Computed values

Fe$_2$La$_2$Na$_2$Cl$_3$ (space group P$\bar{3}$m1) / PBEsol, harmonic / ratio of the lowest phonon gap's upper edge to its lower (1 if there is no gap) by PBEsol 1 / zero-point energy by PBEsol 24.9 meV per atom / vibrational entropy at 298 K by PBEsol 344.7 J/(mol K)
PtRh$_2$ (space group Pnma), element: Pt / PBEsol, harmonic, at constant volume / harmonic heat capacity at 298 K by PBEsol 70.8 J/(mol K)